{"formula": "Cr₄AsP₃", "sg": "Pmm2", "xc": "DFT-r2SCAN", "C44 [GPa]": 122, "C55 [GPa]": 44.0, "C66 [GPa]": 123}
{"formula": "SnP3", "sg": "R-3m", "case": "(10-11) surface, ending in SnP over 2 P", "xc": "DFT-r2SCAN", "surface energy [J/m2]": 0.40}
{"formula": "Cr₂AlC(10-10) on Ba₂ZnO₃(010)", "xc": "r²SCAN+rVV10", "minimum interfacial distance [angstrom]": 1.81, "interface dipole Δ [eV]": 3.90}
{"formula": "In₄As₃P", "sg": "P-43m", "case": "hole transport", "xc": "HSE06 + spin-orbit coupling", "absolute Seebeck coefficient S(T = 300 K) at doping level N = 1e+18 cm⁻³ [μV/K]": 444, "absolute Seebeck coefficient S(T = 300 K) at doping level N = 1e+19 cm⁻³ [μV/K]": 253, "absolute Seebeck coefficient S(T = 300 K) at doping level N = 1e+20 cm⁻³ [μV/K]": 102, "absolute Seebeck coefficient S(T = 300 K) at doping level N = 1e+21 cm⁻³ [μV/K]": 39}
{"formula": "CuPt-ordered In2AsP", "sg": "R3m", "xc": "r²SCAN+rVV10", "elastic shear modulus [GPa]": 31.1, "Young's modulus E [GPa]": 80.5, "Poisson's ratio ν": 0.29, "ρ [g/cc]": 5.20, "bulk modulus B [GPa]": 65.1, "universal anisotropy index A^U": 0.70}
{"formula": "In2Si2O5", "sg": "Iba2", "case": "no spin", "xc": "DFT-r2SCAN", "ρ [g/cc]": 3.99, "cohesive energy [eV atom⁻¹]": 5.39}
{"formula": "Zn₂Ru₂O₅", "sg": "Pm", "xc": "the learned potential PET-MAD, at its own relaxed structure and not DFT's", "V0 (MLIP-relaxed structure) [A^3/atom]": 11.24, "formation energy ΔEf with structures relaxed and evaluated by a machine-learned interatomic potential [eV atom⁻¹]": -1.246, "MLIP energy above competing phases (MLIP-relaxed structures) [meV/atom]": 82}
{"formula": "C₄H₇ONICl", "sg": "P-1", "xc": "r²SCAN+rVV10", "calculated direct band gap with SOC [eV]": 2.91}
{"formula": "BaAu4SnSb2", "sg": "P4/mmm", "xc": "r²SCAN+rVV10", "reflectance dip wavelength [nm]": 720, "reflectance R(λ_dip) [%]": 57}
{"formula": "Ba₂CaSn₂Sb₄", "sg": "C2/m", "xc": "r²SCAN+rVV10", "unscreened Drude ħω_p [eV]": 2.72, "lowest of the three principal unscreened plasma energies [eV]": 1.46, "energy of the lowest-lying plasmon [eV]": 11.66, "solar absorptivity of the opaque material [%]": 52, "T_vis of a 10 nm film [%]": 27, "bandwidth of hyperbolic dispersion [eV]": 0.00}
{"formula": "crystalline Ag3Ti on amorphous HfSiO4 with 2 O/nm² between them", "xc": "r²SCAN with HSE06 band edges", "remark": "a learned potential made the glass; doubtful", "p-type barrier height [eV]": 4.265}
{"formula": "YCu₃Ni₄O₁₂", "sg": "Im-3", "xc": "r²SCAN+U", "Y 4d partial density of states at the Fermi level per eV per Y atom": 0.016, "Cu 3d partial density of states at the Fermi level per eV per Cu atom": 0.073, "Ni 3d partial density of states at the Fermi level per eV per Ni atom": 0.22, "O 2p partial density of states at the Fermi level per eV per O atom": 0.18}
{"formula": "Ba₂Si₃O₈ (dibarium trisilicate)", "sg": "P2₁", "case": "P at the Si position, under growth conditions most conducive to the defect, on the 2a site at (0.15, 0.02, 0.39)", "xc": "r²SCAN with HSE06 band edges", "defect formation energy with EF halfway between the VBM and CBM [eV]": 0.16}
{"formula": "MgZn₃Se₂Te₂", "sg": "P3m1", "case": "at a pressure of 8 GPa", "xc": "DFT-HSE06", "remark": "without LO-TO splitting", "highest phonon wavenumber at q = 0 (without LO–TO splitting) [cm⁻¹]": 362}
{"formula": "CsAc₂AgS₄", "sg": "Cmcm", "xc": "r²SCAN+rVV10", "E_above_hull [meV/atom]": 4, "cohesive energy [eV atom⁻¹]": 4.93, "ρ [g/cc]": 5.66, "E_form (SOC) [eV atom⁻¹]": -1.931}
{"formula": "BaSi₆N₈", "sg": "Imm2", "xc": "AFQMC on cohesion (with the RPA's size correction)", "AFQMC cohesive energy [eV atom⁻¹]": 5.94, "relative correlation contribution to the cohesive energy [%]": 37}
{"formula": "KYP₄O₁₂ (potassium yttrium polyphosphate)", "sg": "C2/c", "xc": "DFT-r2SCAN", "hole mass 3° off the c-axis [m0]": 3.3, "hole effective mass at 3° from the normal to the bc plane [m0]": 33}
{"formula": "tetragonal tricadmium diphosphide", "xc": "vdW-DF-cx", "enthalpy of formation [eV atom⁻¹]": -0.02, "observed": "formation enthalpy -100.9 kJ/mol, or -0.20909 eV/atom (298 K)"}
{"formula": "ZTO glass (Sn:Zn = 64:36)", "xc": "r²SCAN+rVV10", "remark": "a learned potential made the glass; this method failed its lab check; its conductivities tend to be low", "harmonic (Allen-Feldman) thermal conductivity at 600 K [W/m·K]": 0.924}
{"formula": "Mo₂NiRh", "sg": "Pmmn", "xc": "DFT-r2SCAN", "elastic shear modulus [GPa]": 121, "Young's modulus E [GPa]": 317, "Poisson's ratio ν": 0.31, "ρ [g/cc]": 10.7, "bulk modulus B [GPa]": 272, "universal anisotropy index A^U": 0.35}
{"formula": "MoS₂ (molybdenum(IV) sulfide)", "sg": "P6₃/mmc", "case": "neutral S vacancy", "xc": "HSE06+D3", "net magnetic moment of the vacancy supercell relative to the pristine supercell [Bohr magnetons]": 0.00}
{"formula": "Hf₂Zr₇", "sg": "P-62m", "xc": "DFT-r2SCAN", "unscreened Drude ħω_p [eV]": 2.90, "lowest of the three principal unscreened plasma energies [eV]": 2.79, "energy of the lowest-lying plasmon [eV]": 16.38, "−Re(ε)/Im(ε) at a wavelength of 633 nm": 0.02, "solar absorptivity of the opaque material [%]": 38, "T_vis of a 10 nm film [%]": 17}
{"formula": "Na₂Ca₃B₅O₈(SO₄)₂(OH)₂Cl", "sg": "C2/c", "case": "hole trapped by its own lattice distortion", "xc": "DFT-r2SCAN", "stabilisation energy of the self-trapped state [eV]": 1.17, "energy level above the valence band maximum [eV]": 2.95, "energy cost of the lattice distortion [eV]": 1.78}
{"formula": "Ba₂GaMoO₆", "sg": "I4/mmm", "xc": "r²SCAN+U", "B/G": 1.91, "longitudinal speed of sound [km/s]": 6.35, "shear wave velocity [km/s]": 3.53, "average sound speed v_avg [km/s]": 3.93, "ΘD [K]": 498, "lower limit of lattice thermal conductivity [W/m·K]": 1.4}
{"formula": "Tl₂ZnSe₄", "sg": "I-4", "xc": "r²SCAN+rVV10", "effective mass of holes in the a–b plane [m0]": 0.56, "hole eff. mass (c direction) [m0]": 0.70}
{"formula": "YGaAl₃N₅", "sg": "Imm2", "xc": "DFT-PBEsol", "total (electronic + ionic) dielectric constant": 10.7}
{"formula": "RbY₂Cu₃S₅", "sg": "Cmcm", "xc": "DFT-r2SCAN", "electron effective mass [m0]": 0.74}
{"formula": "Ga₂Al₂As₃Sb", "sg": "R3m", "xc": "DFT-PBEsol", "cell volume per atom [A^3/atom]": 24.4}
{"formula": "LiNbO₂ (lithium niobite)", "sg": "P6₃/mmc", "case": "Ru at the Li position, 1 of 8 replaced", "xc": "PBEsol+SOC", "net spin magnetisation per cell [Bohr magnetons]": 0.999, "largest atomic spin magnetic moment [Bohr magnetons]": 0.720, "largest magnitude of the atomic orbital moment μL [Bohr magnetons]": 0.042}
{"formula": "Ni₂AgGe", "sg": "P4/mmm", "xc": "r²SCAN+rVV10", "cell volume per atom [A^3/atom]": 12.8}
{"formula": "Ba₂CaBi₂", "sg": "Cmc2₁", "xc": "r²SCAN + spin-orbit coupling", "remark": "The undoped crystal's own electrons and holes change the coefficient by 10 μV/K or more up to 10¹⁸ per cm³ at 900 K, and the second set's often at heavier doping and lower temperature too. Those values hang on the gap, and on giving electrons and holes the same relaxation time. r2SCAN usually makes a gap too narrow", "σaa/τ at zero doping and T = 600 K [×10¹⁸ per Ω m s]": 0.0022, "σaa/τ at zero doping and T = 900 K [×10¹⁸ per Ω m s]": 0.059, "b-axis electrical conductivity per relaxation time σ/τ of the undoped material at 600 K [×10¹⁸ per Ω m s]": 0.00059, "b-axis electrical conductivity per relaxation time σ/τ of the undoped material at 900 K [×10¹⁸ per Ω m s]": 0.016, "intrinsic c-axis conductivity normalised by the relaxation time τ at 600 K [×10¹⁸ per Ω m s]": 0.0010, "intrinsic c-axis conductivity normalised by the relaxation time τ at 900 K [×10¹⁸ per Ω m s]": 0.025}
{"formula": "C₆H₈N₆", "sg": "C2/c", "xc": "r²SCAN+rVV10", "C 2p electron count per atom (filled states)": 2.7, "band center ε_2p − E_VBM of occupied C states [eV]": -5.13, "H 1s electron count per atom (filled states)": 0.7, "band center ε_1s − E_VBM of occupied H states [eV]": -5.26, "N 2p electron count per atom (filled states)": 3.3, "band center ε_2p − E_VBM of occupied N states [eV]": -3.92}